At the HSE06 hybrid DFT level, the (102) surface of rutile-type PdF₂ (P4₂/mnm) (outermost layer F, subsurface Pd, from the bulk band edges) shows a surface electron affinity of 4.8 eV.
According to r2SCAN+rVV10 with HSE06 band edges, Br at the Se position in Na₃SiSe₄ (P2₁/c) (4e site at (0.14, 0.68, 0.58), most favorable growth conditions for the defect) (remark: further charges may be stable) has a formation energy with Fermi level at valence band top (charge +1) of 0.11 eV.
At the r2SCAN meta-GGA level, the zirconium gold boride ZrAuB (Cmcm) shows a shear modulus of 109 GPa, a Young's modulus of 275 GPa, a Poisson ratio of 0.26, a density of 11.5 g/cm³, a hydrostatic bulk modulus of 188 GPa and a universal anisotropy index of 0.64.
According to r2SCAN meta-GGA, the lanthanum phosphide LaP₂ (P2₁/c) has a mean Bader charge (La) of 1.67 e and a mean Bader charge (P) of -0.83 e.